At the DFT (PBEsol) level, CdCN2 in C2/m shows a bulk modulus of 98 GPa.
At the r²SCAN+rVV10 shifted to the HSE06 gap level, Na2MgSe2 in Ibam shows a refractive index at 589 nm (along a) of 2.15, a refractive index at 589 nm (along b) of 2.09 and a refractive index at 589 nm (along c) of 2.16.
According to SevenNet-l3i5+D3(BJ) (machine-learned potential), GeSbTe3 in R-3 has a lowest optical phonon at the zone centre (negative if imaginary) of 38.76 cm⁻¹.
At the SCAN level, NiCo3 in Pm-3m shows a density of states within about 0.4 eV of the Fermi level of 0.780 states/eV per atom, a spin polarisation near the Fermi level of -67.21 % and a largest spin moment on one atom of 1.937 μB.
According to r2SCAN meta-GGA, Co2AuSn in P4/mmm (remark: doubtful: it relaxed to a cell whose proportions differ from the given one's by over 8%) has a formation energy of 0.17 eV per atom.
According to r2SCAN meta-GGA, RhZn3 in Pm-3m has an absorption of a small sphere in water (400 to 700 nm) of 26 μm²/μm³ and an absorption of a small sphere in water (700 to 1350 nm) of 4.5 μm²/μm³.
According to r2SCAN meta-GGA, CuAuSn in I4/mmm ([110] axis strained uniaxially by +1.5%) has a lowest optical phonon at the zone centre (negative if imaginary) of 23.47 cm⁻¹.
According to r²SCAN+rVV10, ordered MgTe0.25Se0.75 in Pmn21 (temperature: 300) has a lattice thermal conductivity along c at 300 K by the Boltzmann equation in r2SCAN of 10.30 W/(m K).
According to HSE06 hybrid DFT, CaAlOsO6 in P-31c has a sizes of the largest moments within atomic spheres (Os) of 0.44 μB.
At the PET-OMat-S (machine-learned potential) level, BaMg2Au3 in P4/mmm shows a bulk modulus of 53 GPa.
According to PBEsol, at the ground state's structure, NaY2Al3Hf2O12 in I41/acd has an estimated depth of Ce³⁺'s 5d level below the conduction band of 0.71 eV.
According to r²SCAN with HSE06 band edges, interstitial Zn in NaZnPO4 in P21/c (remark: further charges may be stable) has a transition level below conduction band (+2/+1) of 2.60 eV, a transition level above valence band (+1/0) of 3.38 eV and a transition level below conduction band (+1/0) of 2.49 eV.
At the r²SCAN+rVV10 level, Rb2TlNpSe4 in P2/m shows a field gradient Vzz (Tl) of 11.7 ×10²¹ V/m² and a field gradient's asymmetry (Tl) of 0.13.
At the r²SCAN+U level, CsTlTi4V6O24 in R-3 shows a density of 3.69 g/cm³ and an energy above competing phases of -5 meV/atom.
At the optB88-vdW level, V2Cu2AlIn in P4mm (superlattice with a 1 + 1 repeat) (remark: doubtful: it includes the strain energy of another functional's geometry) shows a formation energy of -0.04 eV per atom.
According to r²SCAN+rVV10, CaF2(111) grown on GaAs(111)B, lattice match 2 has a work of separation of 0.545 J/m², a shortest distance across of 1.88 Å and an interface dipole of -0.562 eV.
At the r2SCAN meta-GGA level, AuCu3-type ThSn3 in Pm-3m shows a bulk modulus of 74 GPa.
At the r²SCAN shifted to the HSE06 gap+SOC level, RbPaO2S in P4mm shows a refractive index at long wavelengths of 2.14, an electronic permittivity of 4.58, a refractive index at 589 nm of 2.24, a birefringence at long wavelengths of 0.264, a birefringence at 589 nm of 0.349 and a Abbe number of 14.
According to r2SCAN meta-GGA, Cu4Zn4Al in I4/mmm has a colour CIELAB (L*) of 87, a colour CIELAB (a*) of 1, a colour CIELAB (b*) of 0.00 and a colour CIELAB (C*) of 1.
At the r2SCAN meta-GGA level, CdZrO3 in Pnma (constrained to the CaZrO3 lattice) shows a lowest optical phonon at the zone centre (negative if imaginary) of -36.18 cm⁻¹, a mean electronic relative permittivity of 4.920 and a long-wavelength refractive index (mean over directions) of 2.218.
At the r²SCAN+rVV10 level, Cd3In2Cl8 in C2/m shows an electron mass (at 29° from [101]) of 0.32 m_e, an electron mass (along b) of 0.59 m_e and an electron mass (at 15° from [10−1]) of 0.82 m_e.
At the DFT (PBEsol) level, SrIn2As2 in P63/mmc shows a bulk modulus of 49 GPa.
According to r²SCAN+U shifted to the HSE06 gap, FeInTeO6 in P42nm has an onset of direct absorption at 1 per μm of 3.80 eV, a calculated onset above band gap of 0.41 eV, an onset of direct absorption at 10 per μm of 4.12 eV, a direct absorption at 589 nm of 0.00 per μm and an efficiency of an ideal solar cell 0.5 μm thick by direct absorption of 0.3 %.
According to r2SCAN meta-GGA, UPd5Al2 in I4/mmm has a density of 10.62 g/cm³, an energy above competing phases of 2 meV/atom, a cohesive energy of 4.94 eV/atom and a states at Fermi level of 0.62 per eV per atom.